Simulation summary

- La3PtNTe [P2_1/m, #11]: r2SCAN+rVV10 interband contribution to ε2 at 0.5 eV 33, interband contribution to ε2 at 0.75 eV 27, interband contribution to ε2 at 1 eV 16, interband contribution to ε2 at 1.25 eV 8.7, interband contribution to ε2 at 1.5 eV 5.5, interband contribution to ε2 at 2 eV 3.5
- Mg2ZrPbO6 [R3, #146]: r²SCAN G_Hill 79.88 GPa, Young's modulus (Voigt–Reuss–Hill average) 203.4 GPa, C11 276.1 GPa, C12 117.8 GPa, C13 87.12 GPa